Mn0.5Mg0.5Se [F-43m], configurationally random alloy by r²SCAN+rVV10 -> average first-neighbour Mg–Se interatomic distance 2.56 angstrom, average first-neighbour Mn–Se interatomic distance 2.53 angstrom
Ta2V0.917Ni0.083O6 [P42/mnm], configurationally random alloy by r²SCAN+U -> average first-neighbour V–O interatomic distance 2.12 angstrom, average first-neighbour Ni–O interatomic distance 2.10 angstrom
Ge0.373Si0.627 [Fd-3m], configurationally random alloy by r2SCAN -> mean separation between nearest-neighbor silicon atoms 2.36 angstrom, average first-neighbour Si–Ge interatomic distance 2.40 angstrom, mean separation between nearest-neighbor germanium atoms 2.44 angstrom
Ge0.381Ti0.619O2 [P42/mnm], random alloy by r2SCAN -> average first-neighbour Ge–O interatomic distance 1.90 angstrom, average first-neighbour Ti–O interatomic distance 1.95 angstrom
TiAlO3 [P-1], random alloy by r²SCAN+U -> average first-neighbour Ti–O interatomic distance 2.05 angstrom, average first-neighbour Al–O interatomic distance 1.95 angstrom
Cd0.75Ti0.25S [P63mc], random alloy by r²SCAN+rVV10 -> average first-neighbour Cd–S interatomic distance 2.54 angstrom, average first-neighbour Ti–S interatomic distance 2.46 angstrom
Ag0.25Li0.75TaO3 [R3c], configurationally random alloy by r2SCAN -> average first-neighbour Li–O interatomic distance 2.21 angstrom, average first-neighbour Ag–O interatomic distance 2.50 angstrom
Sc0.5Ti0.5B2 [P6/mmm], configurationally random alloy by r2SCAN -> average first-neighbour Ti–B interatomic distance 2.44 angstrom, average first-neighbour Sc–B interatomic distance 2.47 angstrom